## Ba2ScTaS6 (P2_1/c), electron transport
r2SCAN+SOC results
remark: The undoped crystal's own electrons and holes change the coefficient by 10 μV/K or more up to 10¹⁸ per cm³ at 900 K, and the second set's often at heavier doping and lower temperature too. Those values hang on the gap, and on giving electrons and holes the same relaxation time. r2SCAN usually makes a gap too narrow. HSE06 gives these bands a gap of 1.47 eV
thermopower at 900 K for a doping level of 1e+18 cm⁻³: -594 μV/K
thermopower at 900 K for a doping level of 1e+19 cm⁻³: -497 μV/K
thermopower at 900 K for a doping level of 1e+20 cm⁻³: -302 μV/K
thermopower at 900 K for a doping level of 1e+21 cm⁻³: -114 μV/K

## monoclinic praseodymium scandium borate
r2SCAN meta-GGA results
square root of the a-axis mean-square displacement of Pr at 298 K: 0.085 Å
rms displacement of Pr along the b axis at 298 K: 0.082 Å
√⟨u_c²⟩ of Pr at 298 K: 0.083 Å
square root of the a-axis mean-square displacement of Sc at 298 K: 0.072 Å
rms displacement of Sc along the b axis at 298 K: 0.067 Å
√⟨u_c²⟩ of Sc at 298 K: 0.072 Å

## Ni2Ta9Se6 (P-62m)
r2SCAN meta-GGA results
density of states at the Fermi energy including spin-orbit interaction: 0.40 per eV per atom

## Ni4CdP3 (Imm2)
r2SCAN meta-GGA results
absorptive part of the interband relative permittivity at 0.5 eV: 36
absorptive part of the interband relative permittivity at 0.75 eV: 55
absorptive part of the interband relative permittivity at 1 eV: 35
absorptive part of the interband relative permittivity at 1.25 eV: 34
absorptive part of the interband relative permittivity at 1.5 eV: 28
absorptive part of the interband relative permittivity at 2 eV: 20

## Si2N2O (Cmc21), C on N's site next to a vacancy of N
r2SCAN meta-GGA results
remark: C_N–v_N can rearrange into a lower defect; v_N(+3) can rearrange into a lower defect; v_N can rearrange into a lower defect
Eb for C_N^0 + V_N^+3 ⇌ (C_N-V_N)^+3 (energy released on pairing): 0.29 eV

## PbNiIO6 (P312)
r2SCAN meta-GGA results
μ0M: 0.095 T

## indium oxyhydroxide (Pmn2_1), valence-band holes
r2SCAN+SOC results
thermopower at 900 K for a doping level of 1e+18 cm⁻³: 912 μV/K
thermopower at 900 K for a doping level of 1e+19 cm⁻³: 714 μV/K
thermopower at 900 K for a doping level of 1e+20 cm⁻³: 516 μV/K
thermopower at 900 K for a doping level of 1e+21 cm⁻³: 321 μV/K

## rhombohedral Ga2O3(01-12)/Ge2ON2(110) junction
r2SCAN+rVV10 results
ideal work of separation (W_sep): 2.61 J/m2
shortest distance across the interface: 1.79 Å
potential step due to the interface dipole: -0.14 eV

## lisiguangite (BiCuPtS3)
HSE06 hybrid DFT results
theoretical lowest direct bandgap: 1.33 eV

## CaF2-type cobalt disilicide
r2SCAN meta-GGA results
second-order elastic constant C11: 270 GPa
second-order elastic constant C12: 163 GPa
second-order elastic constant C44: 104 GPa
expt.: C11 225 GPa (single crystal, 298 K, ultrasonic), C12 138 GPa (single crystal, 298 K, ultrasonic), C44 84 GPa (single crystal, 298 K, ultrasonic)

## BaPd(SO4)2 (C2/m), point defect N_O, 8j site at (0.0, 0.26, 0.31)
r2SCAN with HSE06 band edges results
0–0 transition energy for hole capture starting from charge state -1: 2.51 eV
E_rel (h⁺ capture at q = -1): 0.84 eV
mean phonon energy Eph for capture of a hole by the -1 charge state: 88 meV
S (Huang–Rhys, lower bound) for h⁺ capture at q = -1: 9.6
classical nonradiative hole-trapping barrier (defect charge -1 before capture): 0.83 eV
peak emission energy Eem for hole capture at charge -1 (if radiative): 1.67 eV

## Ag3PdCl7 (Cm)
r2SCAN+rVV10 shifted to the HSE06 gap results
theoretical absorption onset relative to the band gap: 0.17 eV
threshold energy for direct absorption of 10 per micrometer: 1.41 eV
direct contribution to the absorption coefficient at 589 nm: 27 per μm
ideal solar conversion efficiency of a 0.5 micron thick PV cell without phonon-assisted absorption: 27.3 %